Computed values

formula, space group, functional, real part of the dielectric constant at a wavelength of 633 nm, dielectric loss factor ε″ at 633 nm wavelength
ordered Zr0.5Ti0.5As0.5P0.5, No. 187, r²SCAN, 3.2, 22
Mg6Rh2Pt, P42/mnm, r²SCAN, -5.7, 13
NiPd2Zn3, No. 123, r²SCAN, -6.7, 12
Y2Se, No. 164, r2SCAN+rVV10, 4.2, 8.1
Pt4GaAl3, R3, r²SCAN, 3.3, 18
La2RhGa8, P4/mmm, r²SCAN, -7.2, 26
AgAu5Bi, No. 123, r²SCAN, -16, 14
AgAuSe4, No. 11, r2SCAN+rVV10, 14, 14
Y2Ir4Ga3Sn, P-4m2, r²SCAN, -0.55, 21
Ca2Pt2ZnAl, No. 72, r²SCAN, -7.3, 20
La2Pt6ZnB, No. 166, r²SCAN, 6.4, 23
SrAgAlGe2, No. 119, r²SCAN, 4.8, 18
Sc5Pd2, Cccm, r²SCAN, -3.1, 17
Au4Sb, No. 87, r²SCAN, -17, 24
ScRuPdAl, No. 216, r²SCAN, 0.38, 14
Ca2Ag3Au2, No. 12, r²SCAN, -8.2, 9.4
HgS (mercury(II) sulfide), No. 136, r2SCAN+rVV10, 7.7, 2.8
La2Pd6SnB, R-3m, r²SCAN, 1.4, 15
NaSrB12, No. 225, r²SCAN, 2.2, 0.46
La5Ru2Sb, No. 140, r²SCAN, 2.2, 21
CuZn13, C2/m, r²SCAN, -34, 37
Ca2Ni3Ge5, No. 72, r²SCAN, -2.7, 15
YMg2Ga4, No. 15, r²SCAN, 1.4, 25
Y6As5, C2/m, r2SCAN+rVV10, 9.3, 8.8